Calculated properties

Be₃N₂ (R-3m, no. 166)
functional: r2SCAN
density: 2.28 g/cm³
energy above competing phases: 669 meV/atom
cohesive energy: 4.75 eV/atom
states at Fermi level: 0.12 per eV per atom
measured: Be3N2 (α, cubic, Ia-3): density = 2.7 g/cm³ (theoretical density)